Simulation summary

At the r²SCAN level, Bi3(TeO6)(BO3) [P63, no. 173] shows an optical dielectric constant of 4.75, an ionic permittivity of 21.9, a refractive index n of 2.18, a birefringence Δn of 0.002, a sub-bandgap reflectance of 0.138 and an optical polarizability of 26.1 Å³ per formula unit.
At the r²SCAN level, Ti2SnO6 [P-31m, no. 162] (remark: has imaginary modes) shows an optical dielectric constant of 5.65, a refractive index n of 2.38, a birefringence Δn of 0.273, a sub-bandgap reflectance of 0.166, an optical polarizability of 14.1 Å³ per formula unit and a highest polar LO phonon frequency of 769 cm^-1.
According to HSE, spinel Lu2FeS4 has an optical dielectric constant of 5.79, a refractive index n of 2.41, a birefringence Δn of 0.000, a sub-bandgap reflectance of 0.170 and an optical polarizability of 23.1 Å³ per formula unit.
According to HSE, Al2Te5 [I4/m] has an optical dielectric constant of 10.9, a refractive index n of 3.30, a birefringence Δn of 0.785, a sub-bandgap reflectance of 0.287 and an optical polarizability of 40.8 Å³ per formula unit.
According to r²SCAN, VBO4 [I-4] has an optical dielectric constant of 3.43, an ionic permittivity of 3.94, a refractive index n of 1.85, a birefringence Δn of 0.011, a sub-bandgap reflectance of 0.089 and an optical polarizability of 8.97 Å³ per formula unit.
At the HSE level, SrZr3O4F6 [Fm-3m] shows an optical dielectric constant of 3.28, a refractive index n of 1.81, a birefringence Δn of 0.000, a sub-bandgap reflectance of 0.083 and an optical polarizability of 16.8 Å³ per formula unit.
According to r²SCAN and HSE06, Gd3Bi5O12 [I-43m] has an optical dielectric constant of 4.64, an ionic permittivity of 13.7, a refractive index n of 2.15, a birefringence Δn of 0.000, a sub-bandgap reflectance of 0.134 and an optical polarizability of 44.4 Å³ per formula unit.
According to HSE, CdZn2Te3 [Cc, no. 9] has an optical dielectric constant of 7.28, a refractive index n of 2.70, a birefringence Δn of 0.012, a sub-bandgap reflectance of 0.211 and an optical polarizability of 29.2 Å³ per formula unit.
According to HSE, KSr4(BO3)3 [Ama2] has an optical dielectric constant of 2.85, a refractive index n of 1.69, a birefringence Δn of 0.036, a sub-bandgap reflectance of 0.065 and an optical polarizability of 20.7 Å³ per formula unit.
At the r²SCAN and HSE06 level, CaNbF6 [C2/m, no. 12] shows an optical dielectric constant of 1.92, an ionic permittivity of 3.43, a refractive index n of 1.38, a birefringence Δn of 0.009, a sub-bandgap reflectance of 0.026 and an optical polarizability of 8.45 Å³ per formula unit.